CaScZrPt2 (I-4m2) by r2SCAN -> orbital-resolved DOS at EF for Ca 3d (eV⁻¹ per Ca atom) 0.44, orbital-resolved DOS at EF for Sc 3d (eV⁻¹ per Sc atom) 0.78, orbital-resolved DOS at EF for Zr 4d (eV⁻¹ per Zr atom) 1.34, orbital-resolved DOS at EF for Pt 5d (eV⁻¹ per Pt atom) 0.13